Computed values

With r²SCAN, we obtain for Zr$_5$CoSb$_3$ [P6$_3$/mcm, #193] a nearest neighbours (Zr–Co) of 2.62 Å, a nearest neighbours (Zr–Zr) of 2.89 Å and a nearest neighbours (Zr–Sb) of 2.96 Å. Calculations on Cu$_3$AsSeS$_3$ [Cm, #8] with r²SCAN yield a nearest neighbours (Cu–S) of 2.26 Å, a nearest neighbours (As–S) of 2.27 Å and a nearest neighbours (As–Se) of 2.40 Å. Calculations on CuMnFeO$_4$ [P4$_1$22, #91] with r²SCAN+U yield a nearest neighbours (Mn–O) of 1.92 Å, a nearest neighbours (Cu–O) of 2.02 Å and a nearest neighbours (Fe–O) of 2.02 Å. With r²SCAN+U, we obtain for Ca$_2$BeMnO$_5$ [Cmc2$_1$, #36] a nearest neighbours (Be–O) of 1.56 Å, a nearest neighbours (Mn–O) of 1.84 Å and a nearest neighbours (Ca–O) of 2.29 Å. Calculations on VB$_4$O$_7$ [Cmcm, #63] with r²SCAN+U yield a nearest neighbours (B–O) of 1.44 Å and a nearest neighbours (V–O) of 2.08 Å. With r²SCAN, we obtain for ordered Zr$_{0.5}$Ti$_{1.5}$Ni [C2/m, #12] a nearest neighbours (Ti–Ni) of 2.34 Å and a nearest neighbours (Zr–Ni) of 2.63 Å. Calculations on Mg$_3$Pt$_4$Ga$_4$ [Immm, #71] with r²SCAN yield a nearest neighbours (Pt–Ga) of 2.49 Å and a nearest neighbours (Mg–Pt) of 2.74 Å. Calculations on RhAg$_4$Zn$_5$ [P4/mmm, #123] with r²SCAN yield a nearest neighbours (Rh–Zn) of 2.57 Å and a nearest neighbours (Ag–Zn) of 2.72 Å.